Simulation summary

| compound | space group | method | result |
|---|---|---|---|
| Ag3Sc3HfSe8 | R-3m | r²SCAN shifted to the HSE06 gap | refractive index perpendicular to the c axis at 589 nm 3.44; refractive index for 589 nm light polarised parallel to the c-axis 3.10 |
| C6H8N2O2S | P-1 | r²SCAN+rVV10 shifted to the HSE06 gap | index of refraction at 589 nm along a principal axis tilted 15° from b 1.57; real part of the refractive index at 589 nm with the electric field 36° off the a axis 1.82; refractive index at 589 nm at 28° to the c axis 2.03 |
| Mo3WS8 | P-6m2 | r²SCAN+rVV10 shifted to the HSE06 gap | refractive index perpendicular to the c axis at 589 nm 4.85; refractive index for 589 nm light polarised parallel to the c-axis 3.10 |
| C10H8N2S | P-1 | r²SCAN+rVV10 shifted to the HSE06 gap | index of refraction at 589 nm for light polarized almost perpendicular to the ac-plane 1.70; real part of the refractive index at 589 nm with the electric field 5° off the a axis 1.95; refractive index at 589 nm at 17° to the c axis 2.14 |
| Ba2TeO5 | C2/c | r²SCAN shifted to the HSE06 gap | refractive index at 589 nm nearly parallel to a* 1.93; refractive index at 589 nm at 9° to the c axis 1.95; index of refraction for b-polarized light (589 nm) 1.95 |
| Ba4In2Te2S5 | P4/mbm | r²SCAN+rVV10 shifted to the HSE06 gap | refractive index perpendicular to the c axis at 589 nm 2.55; refractive index for 589 nm light polarised parallel to the c-axis 2.66 |
| C12H12N8NiO | P-1 | r²SCAN+rVV10 shifted to the HSE06 gap | refractive index at 589 nm at 27° to the c axis 1.60; real part of the refractive index at 589 nm with the electric field 25° off the a axis 1.69; index of refraction at 589 nm along a principal axis tilted 39° from b 1.77 |
| NpBaLiF8 | I-4 | r²SCAN shifted to the HSE06 gap | refractive index perpendicular to the c axis at 589 nm 1.56; refractive index for 589 nm light polarised parallel to the c-axis 1.61 |
| zirconium(IV) pyrophosphate (ZrP2O7) | P21/c | r²SCAN shifted to the HSE06 gap | index of refraction for b-polarized light (589 nm) 1.62; index of refraction at 589 nm for light polarized perpendicular to the ab-plane 1.62; refractive index n along [100] at λ = 589 nm 1.65 |
| ZrGeTe3Se | Cmc21 | r²SCAN+rVV10 shifted to the HSE06 gap | refractive index n along [100] at λ = 589 nm 3.66; index of refraction for b-polarized light (589 nm) 3.66; refractive index for 589 nm light polarised parallel to the c-axis 4.64 |
| CrP5O15 | P21/m | r²SCAN+U+rVV10 shifted to the HSE06 gap | refractive index at 589 nm at 15° to the c axis 0.11; index of refraction for b-polarized light (589 nm) 1.68; real part of the refractive index at 589 nm with the electric field 28° off the a axis 1.86 |
| Ga3Fr | I-4m2 | r²SCAN shifted to the HSE06 gap | refractive index perpendicular to the c axis at 589 nm 4.20; refractive index for 589 nm light polarised parallel to the c-axis 5.58 |